First-principles data

Sm2EuBeO5 [P21/c] / r²SCAN / site moments without the 4f moments of Sm (Eu) 6.72 μB